First-principles data

- Nd2OsFe6Ge4 (neodymium osmium iron germanide) (#166): DFT (PBE) volume of the conventional unit cell (hexagonal axes) 700.8 Å³, number of atoms in the cell 39
- Cu2LaYS4 (I-4m2): DFT (PBEsol) unit cell volume (Z = 2) 316.1 Å³
- ZnIn2SnN4 (zinc indium tin nitride) (#121): MACE-MPA-0+D3(BJ) (machine-learned potential) unit-cell volume (Z = 2) 234.1 Å³, volume per atom 14.63 Å³
- Nb3Ru intermetallic (#225): PET-MAD-S 1.6 (machine-learned potential) cell volume (16 atoms) 268.6 Å³, volume per atom 16.79 Å³
- WSSe (#187): r2SCAN+D3(BJ) cell volume (Z = 2) 115.1 Å³
- NaAs3O4I2 (#38): hybrid DFT (HSE06) unit cell volume (Z = 2) 357.9 Å³, volume per atom 17.90 Å³
- Tl2ZrCl4I2 (#12): DFT (PBEsol) volume of the unit cell 567.8 Å³, number of atoms in the cell 18
- ordered In0.25Ga0.75As0.75Sb0.25 (#6): PET-OMat-S (machine-learned potential) unit cell volume (8 atoms) 214.9 Å³
- MgAg2 intermetallic (#139): DFT (r2SCAN) volume of the conventional unit cell (Z = 2) 106.1 Å³
- type-II clathrate Si (Fd-3m): DFT (r2SCAN) unit cell volume 3166 Å³, number of atoms in the cell 136, volume per atom 23.28 Å³
- TeSe4I (#12): vdW-DF-cx unit cell volume (12 atoms) 327.4 Å³, volume per atom 27.28 Å³
- InGaTe (indium gallium telluride) (#156): PET-OMAD-S (machine-learned potential) volume of the conventional unit cell 79.22 Å³, number of atoms in the cell 3
- gallium phosphide (#187): PET-OMat-S (machine-learned potential) unit cell volume (2 atoms) 35.91 Å³, volume per atom 17.95 Å³
- MnFeCo6 intermetallic (#47): PET-OMat-S (machine-learned potential) unit cell volume 82.72 Å³, number of atoms in the cell 8
- KPa2S3 (potassium protactinium sulfide) (#194): DFT (r2SCAN) unit cell volume 288.1 Å³, number of atoms in the cell 12, volume per atom 24.01 Å³
- SrCa5Zn4Ga2 intermetallic (#156): DFT (r2SCAN) cell volume V 302.4 Å³, number of formula units Z 1
- PtNi3Si4 (platinum nickel silicide) (#6): DFT (PBE) unit cell volume (Z = 1) 104.3 Å³
- CsTlSe (cesium thallium selenide) (#129): DFT-LDA conventional cell volume 212.2 Å³, number of atoms in the cell 6
- Co2Al2Ge (P-3m1): DFT (PBEsol) conventional cell volume 65.90 Å³, number of formula units Z 1, volume per atom 13.18 Å³
- MgZn2N2 (magnesium zinc nitride) (#164): hybrid DFT (HSE06) volume of the unit cell (Z = 1) 54.65 Å³
- Sr2TeBr2 (#164): r2SCAN+rVV10 unit cell volume (5 atoms) 175.2 Å³
- AuAgS4 (P2/c): PET-OMAD-S (machine-learned potential) volume of the conventional unit cell (Z = 2) 235.0 Å³
- Ta2MnAl3 (R-3m): r2SCAN+rVV10 volume of the conventional unit cell (hexagonal axes) 272.2 Å³, number of formula units Z 3
- MnCoPtNi (Pmmm): DFT (PBEsol) cell volume V (4 atoms) 47.61 Å³
- TlCuThSe3 (Cmcm): r2SCAN+rVV10 conventional cell volume 646.6 Å³, number of atoms in the cell 24
- CH5NaO6P2 (P21/c): r2SCAN+rVV10 cell volume V 601.2 Å³, number of formula units Z 4, volume per atom 10.02 Å³
- Al4Pb (P-3m1): r2SCAN-L volume of the unit cell 99.89 Å³, number of atoms in the cell 5, volume per atom 19.98 Å³
- TiNbCrN3 (titanium niobium chromium nitride) (#156): DFT (PBEsol) unit cell volume 56.50 Å³, number of atoms in the cell 6, volume per atom 9.417 Å³
- BaGaH5 (barium gallium hydride) (#4): DFT (PBEsol) conventional cell volume (14 atoms) 184.8 Å³
- BaPdGeSi2 (#107): DFT (r2SCAN) cell volume (Z = 2) 206.4 Å³
- CaMgTl2Br5Cl (#1): DFT (PBEsol) cell volume 301.3 Å³, number of formula units Z 1
- HfCrAl6 (P4/mmm): PET-OMat-S (machine-learned potential) conventional cell volume 127.1 Å³, number of formula units Z 1